| Formula | Space group | Method | Result |
|---|---|---|---|
| AgInSn | R3m | r2SCAN | cell volume (hexagonal axes) 209.5 Å³; number of atoms in the cell 9 |
| trigonal Zn₂Pb₂S₃Te | #156 | PBEsol+U | cell volume 214.0 Å³; number of atoms in the cell 8; volume per atom 26.75 Å³ |
| monoclinic Ni-Ag-Cu-Al compound NiAgCuAl₄ | #6 | SevenNet-0 (machine-learned potential) | conventional cell volume 207.8 Å³; number of atoms in the cell 14 |
| TiTaZrAl5 | P4/mmm | HSE06 | unit-cell volume (8 atoms) 133.8 Å³; volume per atom 16.72 Å³ |
| trigonal thallium manganese vanadium chloride TlMnVCl₆ | #149 | r2SCAN | cell volume V (Z = 1) 249.3 Å³ |
| monoclinic VNbTi₂O₈F₂ | #8 | PBEsol | volume of the unit cell (28 atoms) 419.4 Å³; volume per atom 14.98 Å³ |
| rhombohedral magnesium rhodium iridium oxide Mg₂RhIrO₆ | #146 | r2SCAN | cell volume (hexagonal axes, Z = 3) 310.2 Å³ |
| trigonal Ni-Pt-Sn compound NiPtSn₂ | #164 | r2SCAN | cell volume 74.48 Å³; number of atoms in the cell 4; volume per atom 18.62 Å³ |